Simulation summary

With r2SCAN+rVV10, we obtain for triclinic C$_{18}$H$_{26}$ [P$\bar{1}$] an occupation n_2p per C atom of 3.2, a barycentre of the filled part of the C 2p band referenced to the valence band edge E$_v$ of -5.51 eV, an occupation n_1s per H atom of 0.7 and a barycentre of the filled part of the H 1s band referenced to the valence band edge E$_v$ of -5.67 eV.
Calculations on shandite Rh$_3$Sn$_2$S$_2$ [R$\bar{3}$m] with r2SCAN yield a total magnetic moment per atom of 0.08 μB per atom.